Computed values

| compound | space group | case | functional | remark | result |
|---|---|---|---|---|---|
| Y4AuPTe2 | P2/m | - | r2SCAN+rVV10 | - | mean Bader basin volume V_Bader of Y 16.2 Å3; mean Bader basin volume V_Bader of Au 36.4 Å3; mean Bader basin volume V_Bader of P 32.1 Å3; mean Bader basin volume V_Bader of Te 39.9 Å3 |
| In2TiO5 (indium titanate) | Pnma | Ni incorporated on the In sublattice, site 4c at 0.17 0.25 0.74 | r2SCAN with HSE06 band edges | - | emission FWHM at room temperature for electron capture in charge state 0 0.66 eV |
| Zr2Ni3 | Fdd2 | (111) surface | r2SCAN | - | r²SCAN ΔE_ads(H) -1.06 eV |
| Ba8Pd5Au | I-4 | - | r2SCAN | - | modulus of rigidity 10.7 GPa; elastic modulus (E) 28.2 GPa; lateral contraction ratio ν 0.32; mass per unit volume 6.33 g/cm³; bulk modulus B 26.3 GPa; universal elastic anisotropy index 0.74 |
| Hf8In | I4/mmm | - | r2SCAN | - | volume-normalised absorption cross-section of a small spherical particle in water over 400–700 nm 16 μm²/μm³; volume-normalised absorption cross-section of a small spherical particle in water over 700–1350 nm 4.5 μm²/μm³ |
| SrNiReO6 | C2 | - | r2SCAN+U | - | main component Vzz of the EFG tensor at Sr -3.26 ×10²¹ V/m²; asymmetry parameter of the electric field gradient at Sr 0.25; magnitude of the Sr quadrupole coupling constant 24.1 MHz; highest Sr NQR frequency 3.99 MHz; main component Vzz of the EFG tensor at Ni -2.05 ×10²¹ V/m²; asymmetry parameter of the electric field gradient at Ni 0.37 |
| BaSrFeSbO6 | F-43m | - | r2SCAN | - | net magnetic moment μ 0.50 μ_B/atom |
| La2Pd4Ga3Si | P-4m2 | - | optB86b-vdW | doubtful: it includes the strain energy of another functional's geometry | enthalpy of formation -0.84 eV per atom |